Calculated properties

Bi6SnCa2 (C2/m) by r²SCAN+rVV10 -> density of states at the Fermi level with spin-orbit coupling 0.36 per eV per atom
Cmcm CaAg(001) on Fm-3m Co2FeGa(110) by r²SCAN+rVV10 -> separation work 2.20 J/m2, shortest film–substrate distance 2.69 Å, V_CPD -1.55 eV